{"formula": "intermetallic VIr", "sg": "P2_1/m, #11", "case": "on the lattice of NbIr", "xc": "HSEsol", "theoretical bandgap [eV]": 0.00}